First-principles data

r²SCAN+rVV10 run on Ba6Te5S (C2/m, monoclinic), T/K = 600 finished: median mean free path (MFP) of heat-conducting phonons = 18 nm, median group speed of heat-conducting phonon modes = 1.6 km/s, median phonon lifetime (heat-carrying modes) = 8.8 ps
HSE run on chalcopyrite MgSnAs2 (I-42d), (110) surface, ending in MgSnAs2 over MgSnAs2, from the bulk band edges finished: valence band maximum below the vacuum level = 5.5 eV
HSE run on Cd4Mg3S2Se5 (R3m, rhombohedral), +2.4% (11-20) biaxial strain, out-of-plane dimension fixed finished: average nearest-neighbor distance = 2.775 angstrom, minimum first-shell coordination distance d_min of S = 2.690 angstrom, d_max from S to its first coordination shell = 2.839 angstrom
r²SCAN run on Hf3Ru (Pm-3n, cubic), at the lattice parameters of Nb3Ru finished: reflectance R at λ = 589 nm = 57.97 %, n(589 nm) = 3.908, k at 589 nm = 3.619, n(193 nm) = 1.939, k at 193 nm = 1.818
r²SCAN run on TiN(001)/InP(001) interface with Sn substituted for In, impurity sheet density 1.43×10¹⁴ cm⁻² (remark: the Fermi level reaches a band edge; an idealized interface; this method failed its lab check on Si and Ge) finished: change in n-type Schottky barrier height (doped − undoped) = 0.01 eV
r²SCAN, with independent particles run on V3W3Si2 (R32) finished: extinction coefficient k of the film at 193 nm = 2.21, Re(ñ) of the film at 193 nm = 1.89
GGA-PBEsol run on RbNa2TeF (P4/mmm, tetragonal) finished: conduction-band effective mass = 0.23 m_0
r²SCAN run on TaPdCu4 (F-43m, cubic) finished: E_form = -0.1 eV atom⁻¹
HSE run on ZrNiAuIn (F-43m, cubic) finished: calculated energy band gap = 0.0 eV
r²SCAN+rVV10 shifted to the HSE06 gap run on Rb2LaNpTe4 (P2/m) finished: index of refraction at 589 nm for light polarized perpendicular to the ab-plane = 2.52, refractive index n along [010] at λ = 589 nm = 2.80, n (E ∥ a, λ = 589 nm) = 3.10
HSE06 with spin–orbit coupling run on interface of Si0.625Ge0.375 with Si, pseudomorphic on Si0.25Ge0.75(001) finished: CBO (Si relative to Si0.625Ge0.375) = -0.316 eV, VBO (Si0.625Ge0.375 relative to Si) = 0.178 eV, calculated bandgap of Si0.625Ge0.375 = 0.765 eV, calculated bandgap of Si = 0.627 eV
r²SCAN+rVV10 run on RbKSnCl4 (I4mm, tetragonal) finished: conduction-band effective mass = 0.37 m_0